Calculated properties

C$_4$HfZr$_4$ (space group #87) / DFT (r2SCAN) / surface energy of the most stable facet and termination in the C-rich limit: 1.73 J/m² / work function Φ for the most stable facet and termination at the C-rich limit: 3.48 eV